Q: What does LDA give for Sr3YSi4 [Cm]?
A: The average DOS within approximately ±0.4 eV of the Fermi level is 0.541 states/eV per atom and the energy of mixing ΔE_mix (reference states: YSi and SrSi, both in space group Cmcm) is 68.28 meV/atom.

Task: estimate the r²SCAN+U and HSE06 result for Ca2CrTaO6 [C2/m].
Answer: high-frequency dielectric constant 4.39, phonon contribution to the static permittivity 19.1, optical refractive index 2.09, linear birefringence 0.015, normal-incidence reflectivity from ε∞ 0.125 and optical polarizability 14.6 Å³ per formula unit

Task: estimate the GGA-PBEsol result for RbKCaSnO4 [P2/m, monoclinic] ((001)-plane biaxial strain: +3%, cell clamped out of plane).
Answer: lowest optical-branch frequency at the BZ center (negative for an imaginary mode) 61.00 cm-1, mean clamped-ion dielectric constant 3.797 and long-wavelength index of refraction (isotropic average) 1.949

Q: What does r²SCAN give for Na3Y2MnS6 [C2/m, monoclinic]?
A: The computed direct band gap is 0.21 eV.

Q: What does r²SCAN give for Y2AlSi2 [Immm, orthorhombic]?
A: The lowest optical-branch frequency at the BZ center (negative for an imaginary mode) is 143.6 cm-1.

Q: What does r²SCAN give for ZnAl3 [Pm-3m]?
A: The modulus of elasticity in shear is 33 GPa and the Young's modulus E is 88 GPa.

Q: What does r²SCAN+rVV10 give for InTe(111) grown on MgB4(100)?
A: The shortest nearest-neighbor distance across the interface is 2.33 Å and the interface dipole (ID) is 0.19 eV.

Q: What does r²SCAN give for SrIn4 [C2/m, monoclinic]?
A: The CIE 1976 lightness is 83, the color coordinate a* is 1, the yellowness (b*) is -4 and the chroma (C*ab) is 4.